Simulation summary

| Crystal | Symmetry | Theory | Remark | Top optical phonon [cm⁻¹] |
|---|---|---|---|---|
| MnRbF4 | P21/c, monoclinic | r²SCAN+U | without LO-TO splitting | 626 |
| Ni2Lu2O7 | Fd-3m, cubic | PBEsol | without LO-TO splitting | 636 |
| Zn2S2O7 | P-1, triclinic | r2SCAN | without LO-TO splitting | 1281 |
| AgScCr2O8 | I-4m2 | r2SCAN | without LO-TO splitting | 911 |